Simulation summary

Within DFT (PBEsol), B2 LaTe is found to have a unit-cell volume (Z = 1) of 58.06 Å³.

Within r2SCAN meta-GGA, Ca2Pd2Pt [C2/c] is found to have a unit-cell volume (20 atoms) of 410.4 Å³ and a volume per atom of 20.52 Å³.

Within r2SCAN+rVV10, Ba₂Sr₂BiSbTe [P2₁2₁2₁] is found to have a unit-cell volume of 1083 Å³ and a number of atoms in the cell of 28.

Within r2SCAN meta-GGA, BaCu6Sn2 [P4/mmm] is found to have a unit-cell volume of 166.3 Å³, a number of formula units Z of 1 and a volume per atom of 18.48 Å³.

Ca₃FeRhO₆ [R-3c] was studied in r2SCAN+U, where its unit-cell volume (hexagonal axes) equals 780.8 Å³, its number of atoms in the cell equals 66 and its volume per atom equals 11.83 Å³.

Within r2SCAN meta-GGA, CrRh₉Pt₂ [P4/mmm] is found to have a unit-cell volume (Z = 1) of 166.9 Å³.

Ni₃Si₂Te₄ [R-3m] was studied in r2SCAN+rVV10, where its unit-cell volume (hexagonal axes, 54 atoms) equals 1055 Å³ and its volume per atom equals 19.53 Å³.

Within PET-OMat-S (machine-learned potential), MoAl₅ [P6₃22] is found to have a unit-cell volume (Z = 2) of 184.5 Å³.